Simulation summary

Free holes in Ba2La2ZnW2O12 (space group R-3, #148) was studied in HSE06+SOC, where its Seebeck coefficient α for a doping density of 1e+18/cm³ at 600 K equals 794 μV K⁻¹, its Seebeck coefficient α for a doping density of 1e+19/cm³ at 600 K equals 595 μV K⁻¹, its Seebeck coefficient α for a doping density of 1e+20/cm³ at 600 K equals 397 μV K⁻¹ and its Seebeck coefficient α for a doping density of 1e+21/cm³ at 600 K equals 201 μV K⁻¹. Electron transport in C6H8BKN4 (space group Cmc2_1, #36) was studied in r²SCAN+SOC, where its Seebeck coefficient α for a doping density of 1e+18/cm³ at 600 K equals -680 μV K⁻¹, its Seebeck coefficient α for a doping density of 1e+19/cm³ at 600 K equals -481 μV K⁻¹, its Seebeck coefficient α for a doping density of 1e+20/cm³ at 600 K equals -285 μV K⁻¹ and its Seebeck coefficient α for a doping density of 1e+21/cm³ at 600 K equals -106 μV K⁻¹. Within r²SCAN+SOC, electron transport in LuYO2(O2) (space group Cm, #8) is found to have a Seebeck coefficient α for a doping density of 1e+18/cm³ at 600 K of -816 μV K⁻¹, a Seebeck coefficient α for a doping density of 1e+19/cm³ at 600 K of -618 μV K⁻¹, a Seebeck coefficient α for a doping density of 1e+20/cm³ at 600 K of -419 μV K⁻¹ and a Seebeck coefficient α for a doping density of 1e+21/cm³ at 600 K of -219 μV K⁻¹. Electrons in BaSr2Sc2O6 (space group I4/mmm) was studied in HSE06+SOC, where its Seebeck coefficient α for a doping density of 1e+18/cm³ at 600 K equals -600 μV K⁻¹, its Seebeck coefficient α for a doping density of 1e+19/cm³ at 600 K equals -402 μV K⁻¹, its Seebeck coefficient α for a doping density of 1e+20/cm³ at 600 K equals -204 μV K⁻¹ and its Seebeck coefficient α for a doping density of 1e+21/cm³ at 600 K equals -40 μV K⁻¹. Within HSE06+SOC, free holes in Sc2In4O9 (space group P-3c1, #165) is found to have a Seebeck coefficient α for a doping density of 1e+18/cm³ at 600 K of 767 μV K⁻¹, a Seebeck coefficient α for a doping density of 1e+19/cm³ at 600 K of 569 μV K⁻¹, a Seebeck coefficient α for a doping density of 1e+20/cm³ at 600 K of 373 μV K⁻¹ and a Seebeck coefficient α for a doping density of 1e+21/cm³ at 600 K of 191 μV K⁻¹. Within r²SCAN+SOC, holes in CuAl3As2Se2 (space group P-4m2) (remark: The undoped crystal's own electrons and holes change the coefficient by 10 μV/K or more up to 10¹⁸ per cm³ at 900 K, and the second set's often at heavier doping and lower temperature too. Those values hang on the gap, and on giving electrons and holes the same relaxation time. r2SCAN usually makes a gap too narrow. HSE06 gives these bands a gap of 1.97 eV) is found to have a Seebeck coefficient α for a doping density of 1e+18/cm³ at 600 K of 714 μV K⁻¹, a Seebeck coefficient α for a doping density of 1e+19/cm³ at 600 K of 516 μV K⁻¹, a Seebeck coefficient α for a doping density of 1e+20/cm³ at 600 K of 321 μV K⁻¹ and a Seebeck coefficient α for a doping density of 1e+21/cm³ at 600 K of 144 μV K⁻¹. Electrons in TmAuGe (space group P63mc) was studied in r²SCAN+SOC (remark: The undoped crystal's own electrons and holes change the coefficient by 10 μV/K or more up to 10²¹ per cm³ at 300 K, up to 10²¹ at 600 K and up to 10²¹ at 900 K, and the second set's often at heavier doping and lower temperature too. Those values hang on the overlap, and on giving electrons and holes the same relaxation time. r2SCAN can close a real gap), where its Seebeck coefficient α for a doping density of 1e+18/cm³ at 600 K equals -39 μV K⁻¹, its Seebeck coefficient α for a doping density of 1e+19/cm³ at 600 K equals -40 μV K⁻¹, its Seebeck coefficient α for a doping density of 1e+20/cm³ at 600 K equals -54 μV K⁻¹ and its Seebeck coefficient α for a doping density of 1e+21/cm³ at 600 K equals -93 μV K⁻¹. Free holes in Cs2GeF6 (space group Fm-3m, #225) was studied in HSE06+SOC (remark: The holes are so heavy that they may hop rather than move in bands, which the calculation assumes), where its Seebeck coefficient α for a doping density of 1e+18/cm³ at 600 K equals 923 μV K⁻¹, its Seebeck coefficient α for a doping density of 1e+19/cm³ at 600 K equals 725 μV K⁻¹, its Seebeck coefficient α for a doping density of 1e+20/cm³ at 600 K equals 527 μV K⁻¹ and its Seebeck coefficient α for a doping density of 1e+21/cm³ at 600 K equals 329 μV K⁻¹. Within r²SCAN+SOC, electron transport in SrTe2 (space group I4/mcm, #140) (remark: The undoped crystal's own electrons and holes change the coefficient by 10 μV/K or more up to 10¹⁸ per cm³ at 600 K and up to 10¹⁹ at 900 K, and the second set's often at heavier doping and lower temperature too. Those values hang on the gap, and on giving electrons and holes the same relaxation time. r2SCAN usually makes a gap too narrow. HSE06 gives these bands a gap of 0.84 eV) is found to have a Seebeck coefficient α for a doping density of 1e+18/cm³ at 600 K of -368 μV K⁻¹, a Seebeck coefficient α for a doping density of 1e+19/cm³ at 600 K of -516 μV K⁻¹, a Seebeck coefficient α for a doping density of 1e+20/cm³ at 600 K of -330 μV K⁻¹ and a Seebeck coefficient α for a doping density of 1e+21/cm³ at 600 K of -155 μV K⁻¹. Within r²SCAN+SOC, free holes in AuO (space group C2/c, #15) (remark: The undoped crystal's own electrons and holes change the coefficient by 10 μV/K or more up to 10²⁰ per cm³ at 300 K, up to 10²¹ at 600 K and up to 10²¹ at 900 K, and the second set's often at heavier doping and lower temperature too. Those values, of which some even have their sign reversed, hang on the overlap, and on giving electrons and holes the same relaxation time. r2SCAN can close a real gap. HSE06 gives these bands a gap of 0.08 eV) is found to have a Seebeck coefficient α for a doping density of 1e+18/cm³ at 600 K of -4 μV K⁻¹, a Seebeck coefficient α for a doping density of 1e+19/cm³ at 600 K of -4 μV K⁻¹, a Seebeck coefficient α for a doping density of 1e+20/cm³ at 600 K of 1 μV K⁻¹ and a Seebeck coefficient α for a doping density of 1e+21/cm³ at 600 K of 42 μV K⁻¹. Within HSE06+SOC, free holes in GaNbO4 (space group Pnc2, #30) is found to have a Seebeck coefficient α for a doping density of 1e+18/cm³ at 600 K of 749 μV K⁻¹, a Seebeck coefficient α for a doping density of 1e+19/cm³ at 600 K of 551 μV K⁻¹, a Seebeck coefficient α for a doping density of 1e+20/cm³ at 600 K of 352 μV K⁻¹ and a Seebeck coefficient α for a doping density of 1e+21/cm³ at 600 K of 159 μV K⁻¹. Within HSE06+SOC, free holes in weberite Pb2Sb2O7 (space group Ima2, #46) is found to have a Seebeck coefficient α for a doping density of 1e+18/cm³ at 600 K of 788 μV K⁻¹, a Seebeck coefficient α for a doping density of 1e+19/cm³ at 600 K of 590 μV K⁻¹, a Seebeck coefficient α for a doping density of 1e+20/cm³ at 600 K of 392 μV K⁻¹ and a Seebeck coefficient α for a doping density of 1e+21/cm³ at 600 K of 194 μV K⁻¹. Within HSE06+SOC, holes in Li2TaO3 (space group C2/m) is found to have a Seebeck coefficient α for a doping density of 1e+18/cm³ at 600 K of 692 μV K⁻¹, a Seebeck coefficient α for a doping density of 1e+19/cm³ at 600 K of 494 μV K⁻¹, a Seebeck coefficient α for a doping density of 1e+20/cm³ at 600 K of 300 μV K⁻¹ and a Seebeck coefficient α for a doping density of 1e+21/cm³ at 600 K of 129 μV K⁻¹. Free holes in In4AsP3 (space group P-43m, #215) was studied in r²SCAN+SOC (remark: The undoped crystal's own electrons and holes change the coefficient by 10 μV/K or more up to 10¹⁸ per cm³ at 900 K, and the second set's often at heavier doping and lower temperature too. Those values hang on the gap, and on giving electrons and holes the same relaxation time. r2SCAN usually makes a gap too narrow. HSE06 gives these bands a gap of 1.10 eV), where its Seebeck coefficient α for a doping density of 1e+18/cm³ at 600 K equals 604 μV K⁻¹, its Seebeck coefficient α for a doping density of 1e+19/cm³ at 600 K equals 408 μV K⁻¹, its Seebeck coefficient α for a doping density of 1e+20/cm³ at 600 K equals 225 μV K⁻¹ and its Seebeck coefficient α for a doping density of 1e+21/cm³ at 600 K equals 86 μV K⁻¹. Within HSE06+SOC, electrons in spinel CdAl2S4 (space group Fd-3m) is found to have a Seebeck coefficient α for a doping density of 1e+18/cm³ at 600 K of -576 μV K⁻¹, a Seebeck coefficient α for a doping density of 1e+19/cm³ at 600 K of -380 μV K⁻¹, a Seebeck coefficient α for a doping density of 1e+20/cm³ at 600 K of -196 μV K⁻¹ and a Seebeck coefficient α for a doping density of 1e+21/cm³ at 600 K of -67 μV K⁻¹. Within r²SCAN+SOC, holes in Sr2MgMoO6 (space group I4/m) is found to have a Seebeck coefficient α for a doping density of 1e+18/cm³ at 600 K of 812 μV K⁻¹, a Seebeck coefficient α for a doping density of 1e+19/cm³ at 600 K of 613 μV K⁻¹, a Seebeck coefficient α for a doping density of 1e+20/cm³ at 600 K of 415 μV K⁻¹ and a Seebeck coefficient α for a doping density of 1e+21/cm³ at 600 K of 219 μV K⁻¹.